Calculated properties

Crystal  Space group  System  Method  Remark  Top optical phonon [cm⁻¹]
tolovkite (IrSbS)  P2$_1$3, no. 198  -  DFT (r2SCAN)  without LO-TO splitting  358
AlBN2  P-4m2  at 7.5 GPa  DFT-PBEsol  without LO-TO splitting  1088
rhombohedral KSr$_2$O$_6$I  R$\bar{3}$, no. 148  -  DFT-PBEsol  without LO-TO splitting  693
AlVO4  P-1  -  DFT (r2SCAN)  without LO-TO splitting  1057
triclinic In$_2$Ga$_4$NP$_4$As  P1, no. 1  (100) plane strained biaxially by -0.5%  hybrid DFT (HSE06)  without LO-TO splitting  556
InAl3P3Sb  P3m1  on the lattice of GaAl3P3Sb  DFT-PBEsol  without LO-TO splitting  469
orthorhombic LiNb$_3$O$_8$  Cmcm, no. 63  -  DFT (r2SCAN)  without LO-TO splitting  1017
trigonal V$_5$Mo  P$\bar{3}$m1, no. 164  (0001) plane strained biaxially by +2.4%  HISS  doubtful: it relaxed to a cell whose proportions differ from the given one's by over 8%; without LO-TO splitting  315